r2SCAN+U shifted to the HSE06 gap gives tetragonal WPaFe2O8 (space group I-4m2) a threshold energy for direct absorption of 10 per micrometer of 3.01 eV.
r2SCAN+rVV10 shifted to the HSE06 gap predicts that monoclinic BiCdK2H (space group P2_1/m) has a threshold energy for direct absorption of 10 per micrometer of 1.96 eV and a maximum theoretical PV efficiency for a 0.5-micrometer-thick absorber (direct absorption only) of 28.6 %.
r2SCAN shifted to the HSE06 gap predicts that cubic SiO2 (silicon dioxide) (space group Pm-3m) has a threshold energy for direct absorption of 10 per micrometer of 9.47 eV, a direct optical absorption coefficient α at λ = 589 nm of 0.00 per μm and a maximum theoretical PV efficiency for a 0.5-micrometer-thick absorber (direct absorption only) of 0.0 %.